SrPd3Ag2 (space group P6/mmm)
functional: PBEsol+DMFT
electronic specific-heat coefficient γ: 3.840 mJ/(mol K²)